Computed values

DFT-r2SCAN predicts that AmOBr (P4/nmm) has a formation energy relative to the convex hull of 0.0 meV/atom, a cohesion energy of 4.91 eV per atom, a total density of states (TDOS) at EF of 0.31 per eV per atom, a γ_bare of 2.16 mJ/(mol K²), a mass per unit volume of 8.56 g/cc and a heat of formation with spin-orbit effects included of -2.820 eV per atom. When it is measured, the formation enthalpy is -887 kJ/mol (298 K).
DFT-r2SCAN gives Sc4Sb3Se (Cmmm, No. 65) a formation energy relative to the convex hull of 15 meV/atom, a cohesion energy of 4.58 eV per atom, a total density of states (TDOS) at EF of 0.29 per eV per atom, a γ_bare of 5.44 mJ/(mol K²), a mass per unit volume of 5.35 g/cc and a heat of formation with spin-orbit effects included of -1.293 eV per atom.
r2SCAN+U predicts that MoGd3O7 (P2_12_12_1, No. 19) has a phonon entropy at 50 K of 20 J/(mol K), a phonon entropy at 100 K of 68 J/(mol K), a phonon entropy at 200 K of 166 J/(mol K), a phonon entropy at 298 K of 246 J/(mol K), a phonon entropy at 600 K of 416 J/(mol K) and a phonon entropy at 1000 K of 550 J/(mol K).
DFT-r2SCAN gives InAuPdNi (F-43m, No. 216) a formation energy relative to the convex hull of 90 meV/atom, a cohesion energy of 3.86 eV per atom, a total density of states (TDOS) at EF of 0.47 per eV per atom, a γ_bare of 4.40 mJ/(mol K²), a mass per unit volume of 12.67 g/cc and a heat of formation with spin-orbit effects included of -0.226 eV per atom.
PBEsol+DMFT predicts that Zn2Cu2PdTi2 (R-3m, No. 166) has an electronic specific-heat coefficient γ of 22.505 mJ/(mol K²).
PBEsol+DMFT predicts that Ga4Co5Mg (P4/mmm, No. 123) has an electronic specific-heat coefficient γ of 12.43 mJ/(mol K²).
DFT-r2SCAN gives BaEuGa4O8 (Imm2) a formation energy relative to the convex hull of 12 meV/atom, a cohesion energy of 5.19 eV per atom, a total density of states (TDOS) at EF of 0.28 per eV per atom, a γ_bare of 9.2 mJ/(mol K²) and a mass per unit volume of 5.67 g/cc.
DFT-r2SCAN gives Ga3La2Ge (Fmmm, No. 69) a formation energy relative to the convex hull of 0.0 meV/atom, a cohesion energy of 4.23 eV per atom, a total density of states (TDOS) at EF of 0.36 per eV per atom, a γ_bare of 5.16 mJ/(mol K²) and a mass per unit volume of 6.59 g/cc.
PBEsol+DMFT gives AlGaCo4Ti2 (P4/mmm, No. 123) (ordered, space group P4/mmm, 100% unlike pairs) an electronic specific-heat coefficient γ of 36.720 mJ/(mol K²).
DFT-r2SCAN predicts that WNiP (P-62m) has a formation energy relative to the convex hull of 52 meV/atom, a cohesion energy of 5.69 eV per atom, a total density of states (TDOS) at EF of 0.80 per eV per atom, a γ_bare of 5.64 mJ/(mol K²), a mass per unit volume of 12.45 g/cc and a heat of formation with spin-orbit effects included of -0.335 eV per atom.
DFT-r2SCAN gives Al4Cu (I4/m, No. 87) a formation energy relative to the convex hull of 107 meV/atom, a cohesion energy of 3.67 eV per atom, a total density of states (TDOS) at EF of 0.33 per eV per atom, a γ_bare of 3.90 mJ/(mol K²) and a mass per unit volume of 3.80 g/cc.
r2SCAN+rVV10 gives AlSr3P3 (Pnma, No. 62) a phonon entropy at 50 K of 21.7 J/(mol K), a phonon entropy at 100 K of 71.4 J/(mol K), a phonon entropy at 200 K of 158.9 J/(mol K), a phonon entropy at 298 K of 220.5 J/(mol K), a phonon entropy at 600 K of 337.4 J/(mol K) and a phonon entropy at 1000 K of 425.6 J/(mol K).
r2SCAN, harmonic, at constant volume gives Al2InN3 (Cmc2_1, No. 36) a constant-volume heat capacity at 298 K (r2SCAN, harmonic approximation) of 98.4 J/(mol K).
DFT-r2SCAN gives CaB2S4 (Pbcn, No. 60) an isochoric molar heat capacity at 50 K of 37.1 J/(mol K), an isochoric molar heat capacity at 100 K of 73.5 J/(mol K), an isochoric molar heat capacity at 200 K of 112.7 J/(mol K), an isochoric molar heat capacity at 298 K of 133.7 J/(mol K), an isochoric molar heat capacity at 600 K of 159.6 J/(mol K) and an isochoric molar heat capacity at 1000 K of 168.7 J/(mol K).
DFT-r2SCAN predicts that AlMnZnS4 (Imma, No. 74) has a phonon entropy at 50 K of 11.9 J/(mol K), a phonon entropy at 100 K of 48.3 J/(mol K), a phonon entropy at 200 K of 125.3 J/(mol K), a phonon entropy at 298 K of 184.1 J/(mol K), a phonon entropy at 600 K of 298.2 J/(mol K) and a phonon entropy at 1000 K of 386.4 J/(mol K).
DFT-r2SCAN predicts that InAuDy (P-62m, No. 189) (remark: 4f levels left out) has a formation energy relative to the convex hull of 0.0 meV/atom, a total density of states (TDOS) at EF of 0.33 per eV per atom, a γ_bare of 2.37 mJ/(mol K²), a mass per unit volume of 11.63 g/cc and a heat of formation with spin-orbit effects included of -0.882 eV per atom.